DFT results

niobium indium carbide MAX phase / r²SCAN / plasma energy ħω_p (r2SCAN) 4.24 eV / ρ(300 K) for 8 nm × 8 nm wire from r2SCAN 32.8 uOhm cm / electrical resistivity due to phonon scattering at 77 K, calculated with Ziman's formula and the r2SCAN functional 2.84 uOhm cm / electron transport lifetime τ_tr at 300 K (Drude model, r2SCAN) 11.3 fs / temperature coefficient of the phonon-limited resistivity at 300 K in r2SCAN 0.402 % per K / ratio of the largest to the smallest principal resistivity calculated with r2SCAN 2.06
Pm3CO2 in C2/c / r²SCAN / plasma energy ħω_p (r2SCAN) 4.44 eV / ρ(300 K) for 8 nm × 8 nm wire from r2SCAN 46.6 uOhm cm / electrical resistivity due to phonon scattering at 77 K, calculated with Ziman's formula and the r2SCAN functional 2.00 uOhm cm / electron transport lifetime τ_tr at 300 K (Drude model, r2SCAN) 10.9 fs / temperature coefficient of the phonon-limited resistivity at 300 K in r2SCAN 0.429 % per K / ratio of the largest to the smallest principal resistivity calculated with r2SCAN 1.12
Zr4Th in I4/m / the bands' velocities (r2SCAN, with PBEsol's spin-orbit correction) / plasma energy ħω_p (r2SCAN) 3.58 eV
Al5Cu3Sc2 in Cmc2_1 / r²SCAN / plasma energy ħω_p (r2SCAN) 3.54 eV / ρ(300 K) for 8 nm × 8 nm wire from r2SCAN 25.2 uOhm cm / electrical resistivity due to phonon scattering at 77 K, calculated with Ziman's formula and the r2SCAN functional 3.60 uOhm cm / electron transport lifetime τ_tr at 300 K (Drude model, r2SCAN) 13.7 fs / temperature coefficient of the phonon-limited resistivity at 300 K in r2SCAN 0.381 % per K / ratio of the largest to the smallest principal resistivity calculated with r2SCAN 5.74
Pd5BaGe3 in Cmcm / r²SCAN / plasma energy ħω_p (r2SCAN) 3.19 eV / ρ(300 K) for 8 nm × 8 nm wire from r2SCAN 49.1 uOhm cm / electrical resistivity due to phonon scattering at 77 K, calculated with Ziman's formula and the r2SCAN functional 8.96 uOhm cm / electron transport lifetime τ_tr at 300 K (Drude model, r2SCAN) 10.2 fs / temperature coefficient of the phonon-limited resistivity at 300 K in r2SCAN 0.350 % per K / ratio of the largest to the smallest principal resistivity calculated with r2SCAN 1.80